Calculated properties

Formula; Symmetry; Theory; Remark; Result
BaPdTlPb; Cmc21; DFT-r2SCAN; -; worst-axis resistivity scaling figure of merit ρ0 × λ 24.6 ×10⁻¹⁶ Ω m²
CuCsSe; Cmcm; DFT (LDA); doubtful: it includes the strain energy of another functional's geometry; E_form -0.68 eV per atom